Simulation summary

We ran r2SCAN+rVV10 on MnTe2S6 (C2/m) and found that its elastic constant (C44) is 3.0 GPa, its elastic constant (C55) is 10.3 GPa, its elastic constant (C66) is 6.2 GPa, its elastic constant (C15) is 0.7 GPa, its elastic constant (C25) is 1.2 GPa and its elastic constant (C35) is 6.5 GPa.
When BaSrP2O7 (Pnma) is calculated with r2SCAN meta-GGA, the elastic constant (C44) is 29.5 GPa, the elastic constant (C55) is 29.2 GPa and the elastic constant (C66) is 27.0 GPa.
We ran r2SCAN+U on TiVO3 (R-3) and found that its elastic constant (C11) is 320 GPa, its elastic constant (C12) is 158 GPa, its elastic constant (C13) is 125 GPa, its elastic constant (C33) is 266 GPa, its elastic constant (C44) is 105 GPa and its elastic constant (C14) is -8.0 GPa.
When Li2AuTl (F-43m) is calculated with r2SCAN meta-GGA, the elastic constant (C11) is 58.6 GPa, the elastic constant (C12) is 52.3 GPa and the elastic constant (C44) is 32.3 GPa.
We ran r2SCAN meta-GGA on SrO (Pm-3m) and found that its elastic constant (C11) is 310 GPa, its elastic constant (C12) is -2.3 GPa and its elastic constant (C44) is 2.7 GPa.
When ordered Hf1.5Ti0.5Pd (P4mm) is calculated with r2SCAN meta-GGA, the elastic constant (C11) is 237 GPa, the elastic constant (C12) is 87.1 GPa, the elastic constant (C13) is 125 GPa, the elastic constant (C33) is 165 GPa, the elastic constant (C44) is 75.3 GPa and the elastic constant (C66) is 62.5 GPa.
We ran r2SCAN+rVV10 on SnTeS4 (P2/m) and found that its elastic constant (C44) is 8.9 GPa, its elastic constant (C55) is 9.4 GPa, its elastic constant (C66) is 34.6 GPa, its elastic constant (C15) is 4.7 GPa, its elastic constant (C25) is -3.9 GPa and its elastic constant (C35) is 0.2 GPa.
When Ni3Ir (C2/m) is calculated with r2SCAN meta-GGA, the elastic constant (C11) is 445 GPa, the elastic constant (C12) is 132 GPa, the elastic constant (C13) is 145 GPa, the elastic constant (C22) is 437 GPa, the elastic constant (C23) is 189 GPa and the elastic constant (C33) is 400 GPa.
When MgSnF6 (R-3) is calculated with r2SCAN meta-GGA, the elastic constant (C15) is 0.1 GPa.
We ran r2SCAN meta-GGA on Mo3Al2Si4 (C2) and found that its elastic constant (C44) is 141 GPa, its elastic constant (C55) is 127 GPa, its elastic constant (C66) is 162 GPa, its elastic constant (C15) is 2.7 GPa, its elastic constant (C25) is -1.1 GPa and its elastic constant (C35) is 2.1 GPa.
When Ba3Mg2Au4 (C2/m) is calculated with r2SCAN meta-GGA, the elastic constant (C11) is 37.2 GPa, the elastic constant (C12) is 36.0 GPa, the elastic constant (C13) is 29.2 GPa, the elastic constant (C22) is 60.2 GPa, the elastic constant (C23) is 27.8 GPa and the elastic constant (C33) is 62.4 GPa.
When C7H11MnN2O4P (P21) is calculated with r2SCAN+rVV10, the elastic constant (C11) is 42.6 GPa, the elastic constant (C12) is 19.4 GPa, the elastic constant (C13) is 16.9 GPa, the elastic constant (C22) is 46.9 GPa, the elastic constant (C23) is 14.2 GPa and the elastic constant (C33) is 32.8 GPa.